DFT results

Task: estimate the r²SCAN result for Fe5Al2Si in I4/mmm.
Answer: cell volume V (16 atoms) 189.8 Å³

Q: What does r²SCAN give for CuSi in Immm, #71?
A: The cell volume is 110.3 Å³ and the number of atoms in the cell is 8.

Q: What does r²SCAN give for Ag18CoN6Se5O18 in P3, #143?
A: The volume of the conventional unit cell is 700.8 Å³ and the number of formula units Z is 1.

Q: What does r2SCAN+rVV10 give for CaIr2B2 in Fddd?
A: The conventional cell volume (Z = 8) is 581.6 Å³ and the volume per atom is 14.54 Å³.

Q: What does GGA-PBEsol give for MnFe6Ga6 in Immm, #71?
A: The unit cell volume is 345.7 Å³ and the number of atoms in the cell is 26.

Task: estimate the r²SCAN result for IrTe in P63/mmc.
Answer: unit cell volume 81.08 Å³ and number of formula units Z 2

Q: What does GGA-PBEsol give for Ni3Ag6InSb in Cm, #8?
A: The volume of the conventional unit cell (22 atoms) is 345.7 Å³.

Q: What does GGA-PBEsol give for CrFe5Ni in R3m, #160?
A: The volume of the unit cell (hexagonal axes, 21 atoms) is 217.4 Å³ and the volume per atom is 10.35 Å³.